First-principles data

Within DFT (r2SCAN), YAgSeS (R-3m, #166) is found to have an electron mass (in the ab plane) of 0.40 m_e and an electron mass (along c) of 0.38 m_e.

Within r2SCAN+rVV10, Cs2Cu2PaS4 (C2/m, #12) is found to have an electron mass (along b) of 1.5 m_e and an electron mass (along a) of 2.6 m_e.

C8H8BrNO4S (P-1) was studied in r2SCAN+rVV10, where its electron mass (at 4° from [101]) equals 3.0 m_e, its electron mass (at 23° from a) equals 5.0 m_e and its electron mass (at 5° from the normal to the ac plane) equals 14 m_e.

Within r2SCAN+rVV10, SbI3Br2Cl6 (P-1, #2) is found to have an electron mass (at 8° from c) of 1.6 m_e, an electron mass (at 11° from the normal to the bc plane) of 2.6 m_e and an electron mass (at 2° from the normal to the ac plane) of 7.5 m_e.